{"compound": "Ca2 N1 Ni1 Pt1", "space_group": "P4/mmm, no. 123", "method": "r²SCAN", "shear modulus [GPa]": 50.3, "Young's modulus [GPa]": 128, "Poisson ratio": 0.27, "density [g/cm³]": 6.67, "hydrostatic bulk modulus [GPa]": 88.7, "universal anisotropy index": 0.92}
{"compound": "SmIr2Ge2", "space_group": "P4/nmm", "method": "r²SCAN", "shear modulus [GPa]": 56.5, "Young's modulus [GPa]": 153, "Poisson ratio": 0.35, "density [g/cm³]": 12.5, "hydrostatic bulk modulus [GPa]": 173, "universal anisotropy index": 0.04}
{"compound": "Au2 O4 Y1", "space_group": "C2/c, no. 15", "method": "r²SCAN", "shear modulus [GPa]": 54, "Young's modulus [GPa]": 146}
{"compound": "rock salt TiC", "space_group": "Fm-3m, no. 225", "experiment": "shear modulus 182 GPa (cubic, 293 K, polycrystal average from single-crystal data), Young's modulus 451 GPa (fcc)", "method": "r2SCAN+rVV10", "shear modulus [GPa]": 196, "Young's modulus [GPa]": 472}